Calculated properties

With PBEsol, we obtain for HfO2: polar orthorhombic HfO2 with 3 O removed, in charge state +2, structure fbdd38 an energy from the start of -0.36 eV.
Calculations on Si: the Si(001) surface with 1 P and 1 H added, structure 06139f with PBEsol yield an energy from the start of -0.81 eV.
Calculations on In2O3: In2O3 with 1 N and 2 Sn added, and 2 In removed, in charge state +1, structure 71b413 with PBEsol yield an energy from the start of 1.61 eV.
Calculations on Al2O3: the α-Al2O3(0001) surface with 1 C, 1 F, 1 O and 1 H added, structure 200db0 with PBEsol yield an energy from the start of -1.01 eV.